{"compound": "Ba5IrBr5", "space_group": "C2/m, monoclinic", "method": "r2SCAN+rVV10", "calculated Eg [eV]": 0.25}
{"compound": "CsTi3O(PO4)(P2O7)2", "space_group": "Cm, monoclinic", "method": "r2SCAN shifted to the HSE06 gap", "long-wavelength index of refraction": 1.75, "clamped-ion dielectric permittivity ε(∞)": 3.05, "n(589 nm)": 1.79, "long-wavelength refractive-index anisotropy": 0.045, "birefringence at 589 nm": 0.053, "Abbe coefficient": 26}
{"compound": "Ba3SrMg", "space_group": "C2/m, monoclinic", "method": "r²SCAN", "single-crystal elastic constant C44 [GPa]": 8.8, "single-crystal elastic constant C55 [GPa]": 8.0, "single-crystal elastic constant C66 [GPa]": 7.3, "single-crystal elastic constant C15 [GPa]": -2.5, "single-crystal elastic constant C25 [GPa]": -0.6, "single-crystal elastic constant C35 [GPa]": 4.1}
{"compound": "Cu2GeO3", "space_group": "Cc", "system": "electrons", "method": "HSE06 + spin-orbit coupling", "absolute Seebeck coefficient S(T = 300 K) at doping level N = 1e+18 cm⁻³ [μV K⁻¹]": -419, "absolute Seebeck coefficient S(T = 300 K) at doping level N = 1e+19 cm⁻³ [μV K⁻¹]": -227, "absolute Seebeck coefficient S(T = 300 K) at doping level N = 1e+20 cm⁻³ [μV K⁻¹]": -76}
{"compound": "La6BiAs3Te2", "space_group": "C2/m, monoclinic", "method": "r2SCAN+rVV10", "Fermi-level DOS projected onto La 5d orbitals (per eV per La atom)": 0.59, "Fermi-level DOS projected onto La 4f orbitals (per eV per La atom)": 0.083, "Fermi-level DOS projected onto Bi 6s orbitals (per eV per Bi atom)": 0.002, "Fermi-level DOS projected onto Bi 6p orbitals (per eV per Bi atom)": 0.11, "Fermi-level DOS projected onto As 4s orbitals (per eV per As atom)": 0.002, "Fermi-level DOS projected onto As 4p orbitals (per eV per As atom)": 0.061}
{"compound": "Pt3Ge", "space_group": "Cmcm, orthorhombic", "method": "r²SCAN", "D(EF) with spin-orbit interaction [per eV per atom]": 0.48}
{"compound": "MgNbO3F", "space_group": "C2/m, monoclinic", "method": "r²SCAN", "B/G": 2.80, "longitudinal speed of sound [km/s]": 6.78, "transverse sound velocity [km/s]": 3.33, "Debye-averaged speed of sound [km/s]": 3.74, "Debye characteristic temperature [K]": 472, "lower limit of lattice thermal conductivity [W/m-K]": 1.3}
{"compound": "Tc3Pd", "space_group": "P63/mmc, hexagonal", "method": "r²SCAN", "ρ_calc [g/cm³]": 11.63, "ΔE vs. competing phases [meV/atom]": -48, "cohesive energy [eV atom⁻¹]": 5.80, "N(EF) [per eV per atom]": 0.39}
{"compound": "Ca2Ta2O7", "space_group": "Fd-3m", "system": "Ni substituting for Ca, 1 in 8", "method": "PBEsol+DMFT", "largest long-lived d-shell local moment in the paramagnetic state [μ_B]": 1.900, "largest instantaneous d-shell moment m_inst [μ_B]": 1.928}
{"compound": "Sr3Au2Ga3", "space_group": "Cmcm, orthorhombic", "method": "r²SCAN", "free-carrier plasma frequency [eV]": 2.96, "Fermi-surface rms average of vF [×10⁵ m/s]": 3.50, "resistivity–mean free path product (ρλ) [×10⁻¹⁶ Ω m²]": 21.6, "minimum unscreened plasma frequency [eV]": 2.00, "largest principal value of ωp [eV]": 3.91, "resistivity scaling figure of merit ρλ for the best axis [×10⁻¹⁶ Ω m²]": 13.6}
{"compound": "Mn4GaSe8", "space_group": "F-43m, cubic", "method": "HSE", "calculated band gap in one spin channel [eV]": 1.09}
{"compound": "CuCdVO4", "space_group": "Cmcm", "method": "HSE", "calculated Eg [eV]": 2.34}
{"compound": "Cu3Cr2O8", "space_group": "P-1, triclinic", "method": "r2SCAN+U", "average volume of copper atoms by Bader partitioning [Å^3]": 10.5, "average volume of chromium atoms by Bader partitioning [Å^3]": 7.3, "average volume of oxygen atoms by Bader partitioning [Å^3]": 13.4}
{"compound": "Mg(O2)F2", "space_group": "C2/m, monoclinic", "method": "r2SCAN+rVV10", "shear modulus G [GPa]": 13.9, "E-modulus [GPa]": 35.2, "Poisson's ratio σ": 0.26, "ρ_calc [g/cm³]": 2.40, "bulk modulus [GPa]": 18.1, "elastic anisotropy (universal index)": 11}
{"compound": "SrLaPSe", "space_group": "R3m, rhombohedral", "system": "-0.8% biaxial strain parallel to (0001)", "method": "r²SCAN", "volume per atom [Å³/atom]": 29.3}
{"compound": "PdSnS4", "space_group": "P2/m, monoclinic", "system": "Ag_{Pd} defect, 25% Ag doping", "method": "HSE06+D3(BJ)", "calculated widest gap in the density of states around EF [eV]": 0.227, "calculated energy separation between the highest filled and lowest empty states [eV]": 0.000}
{"compound": "C16H32CuN14O6", "space_group": "P-1, triclinic", "method": "r2SCAN+rVV10", "valence-band separation Ev1 − Ev2 within the VBM spin channel [eV]": 1.08, "absolute energy difference between the majority- and minority-spin VBMs [eV]": 0.55}
{"compound": "Ag2AuSn", "space_group": "I-4m2", "method": "r²SCAN", "average volume of silver atoms by Bader partitioning [Å^3]": 17.5, "average volume of gold atoms by Bader partitioning [Å^3]": 21.5, "average volume of tin atoms by Bader partitioning [Å^3]": 19.4}
{"compound": "Ce3(BO3)S3", "space_group": "P-1, triclinic", "method": "r²SCAN", "electron density-of-states effective mass [m₀]": 1.0, "effective conduction band density of states (300 K) [cm⁻³]": 2.5e+19, "separation between the lowest conduction band and the next one of the same spin [eV]": 0.25, "exchange splitting between the conduction band minima of the two spin channels [eV]": 0.14, "DOS effective mass m*_DOS (holes) [m₀]": 22, "Nv at 300 K [cm⁻³]": 2.5e+21}
{"compound": "CoSnO3", "space_group": "R-3", "method": "HSE", "volume per atom [Å³/atom]": 11.4}
{"compound": "Y5SbBi4", "space_group": "Immm, orthorhombic", "method": "DFT-LDA", "calculated Eg [eV]": 0.00}
{"compound": "K2LiInBi2", "space_group": "Ibam, orthorhombic", "method": "r2SCAN+rVV10", "maximum phonon wavenumber [1/cm]": 286, "average phonon frequency ⟨ω⟩ [1/cm]": 115, "θD (from mean phonon frequency) [K]": 221, "largest phonon band gap [1/cm]": 65, "zero-point energy correction [meV/atom]": 21.4, "specific isochoric heat capacity cv at T = 298 K [kJ/(kg K)]": 0.234}
{"compound": "Cs2Be2S3", "space_group": "C2/c, monoclinic", "method": "r2SCAN+rVV10", "minimum Be–S interatomic distance [Å]": 1.99, "minimum Cs–S interatomic distance [Å]": 3.49}
{"compound": "cuprous azide", "space_group": "I41/amd, tetragonal", "system": "under an applied pressure of 8 GPa", "method": "r2SCAN+rVV10", "cell length a [Å]": 7.213, "c [Å]": 5.964, "ρ_calc [g/cm³]": 4.519, "mean nearest-neighbour (NN) spacing [Å]": 1.381, "shortest Cu–neighbor distance in the first coordination shell [Å]": 1.968, "longest Cu bond length in the first coordination shell [Å]": 1.968, "experiment": "CuN3 (I41/a) at ambient pressure: density = 3.26 g/cm³ (293 K)"}